r²SCAN predicts that MgZrN₂ (I4₁/amd) has a Cv (T = 50 K) of 6.4 J/(mol K), a Cv (T = 100 K) of 25.2 J/(mol K), a Cv (T = 200 K) of 58.8 J/(mol K), a Cv (T = 298 K) of 76.0 J/(mol K), a Cv (T = 600 K) of 92.8 J/(mol K) and a Cv (T = 1000 K) of 97.2 J/(mol K).